When Ta7NbPt2 (Amm2) is calculated with r²SCAN, the cell volume V is 348.3 Å³, the number of formula units Z is 2 and the volume per atom is 17.42 Å³.
When HfMo5CN5 (P3m1) is calculated with r²SCAN, the volume of the conventional unit cell is 124.1 Å³, the number of formula units Z is 1 and the volume per atom is 10.34 Å³.
We ran PET-MAD-S 1.6 (machine-learned potential) on Ag2PdO2 (Immm) and found that its cell volume is 136.9 Å³ and its number of formula units Z is 2.
We ran PW91 on Heusler CuRh2Sn (Fm-3m) and found that its volume of the unit cell is 241.8 Å³ and its number of formula units Z is 4.
When Mg3Zn4Se7 (R3m) is calculated with HSE12, the volume of the conventional unit cell (hexagonal axes, Z = 3) is 1024 Å³.
When K4S3Cl2 (Pmc21) is calculated with r²SCAN+rVV10, the conventional cell volume is 1017 Å³ and the number of atoms in the cell is 36.
We ran PET-OMat-S (machine-learned potential) on Ni2AuIn (P42/mmc) and found that its conventional cell volume (16 atoms) is 236.9 Å³.
When TlNiScF6 (P312) is calculated with CHGNet 0.3.0 (machine-learned potential), the conventional cell volume (9 atoms) is 159.4 Å³.
We ran HSE on Mg2YSbO6 (R3) and found that its unit cell volume (hexagonal axes) is 349.1 Å³ and its number of atoms in the cell is 30.
We ran r²SCAN on ScZrGe (P4/nmm) and found that its volume of the conventional unit cell is 125.1 Å³ and its number of atoms in the cell is 6.
We ran revPBE+D3 on Sr2AlNbO6 (Fm-3m) and found that its volume of the conventional unit cell (Z = 4) is 474.4 Å³.
We ran r²SCAN on LiV2HO2 (P-3m1) and found that its cell volume is 47.16 Å³ and its number of formula units Z is 1.